At the DFT-r2SCAN level, praseodymium oxyselenide (Pr2O2Se) (P-3m1, No. 164) (at 300 K) shows an intragrain lattice thermal conductivity along a for a grain size of 100 nm of 9.2 W/(m K), a lattice thermal conductivity along the b axis within a single 100 nm grain of 9.2 W/(m K) and a lattice thermal conductivity κ_L of an individual 100 nm crystallite along the c axis of 5.9 W/(m K).

At the DFT-r2SCAN level, MnRh2Se2Te2 (C2/m, No. 12) (at 300 K) (remark: metallic, and in good metals electrons carry most of the heat; the lattice part leaves out scattering by electrons, so may be too high) shows an intragrain lattice thermal conductivity along a for a grain size of 100 nm of 1.6 W/(m K), a lattice thermal conductivity along the b axis within a single 100 nm grain of 3.6 W/(m K) and a lattice thermal conductivity κ_L of an individual 100 nm crystallite along the c axis of 2.6 W/(m K).